- LaNiPdSn2 (P4/nmm): DFT-r2SCAN electrons per atom (filled shells, La 5d) 2.2, band centre from the Fermi level (filled shells, La 5d) -2.29 eV, electrons per atom (filled shells, La 4f) 0.2, band centre from the Fermi level (filled shells, La 4f) -1.70 eV, electrons per atom (filled shells, Ni 3d) 8.9, band centre from the Fermi level (filled shells, Ni 3d) -1.86 eV
- Co2CuF6 (P4_2/mnm): r2SCAN+U (remark: has imaginary modes) most imaginary phonon frequency -33 cm-1, highest phonon frequency 545 cm-1, highest longitudinal phonon frequency at gamma 537 cm-1
- rhombohedral PdCoO2(0001)/cubic TaIr3(111) interface: r2SCAN+rVV10 work of separation 5.77 J/m², shortest distance across 2.73 Å, contact potential -0.73 eV
- Pu3AgK4O12 (C2/m): r2SCAN+U mean Bader basin volume (K) 18.6 Å³, mean Bader basin volume (Ag) 17.9 Å³, mean Bader basin volume (Pu) 13.5 Å³, mean Bader basin volume (O) 14.9 Å³
- V2Nb2Si4As3P (I4mm): PET-OMat-S (machine-learned potential) (remark: without LO-TO splitting) highest zone-center phonon 485 cm⁻¹
- Ni3B (Cmcm): DFT-PBEsol lowest optical phonon at the zone centre (negative if imaginary) 123.8 cm⁻¹
- Zn4PdLa (Pmma): DFT-r2SCAN mean Bader charge (La) 1.40 e, mean Bader charge (Pd) -0.93 e, mean Bader charge (Zn) -0.12 e
- La2Ni4GaAl (P-3m1): DFT-r2SCAN mean Bader charge (La) 1.39 e, mean Bader charge (Ni) -1.00 e, mean Bader charge (Ga) -0.15 e, mean Bader charge (Al) 1.35 e